Calculated properties

Ba1 Co1 Ga6 (space group P4/mmm, #123) by DFT (r2SCAN) => formation energy relative to the convex hull 77 meV per atom, crystal binding energy relative to isolated atoms 3.29 eV/atom, electronic DOS g(E$_{F}$) 0.32 per eV per atom, bare electronic specific heat coefficient γ 6.00 mJ/(mol K²), calculated density 6.57 g/cm³
Cu5 Zn5 Zr2 (space group Pmmm, #47) by DFT (r2SCAN) => formation energy relative to the convex hull 4 meV per atom, crystal binding energy relative to isolated atoms 3.41 eV/atom, electronic DOS g(E$_{F}$) 0.33 per eV per atom, bare electronic specific heat coefficient γ 9.2 mJ/(mol K²), calculated density 7.98 g/cm³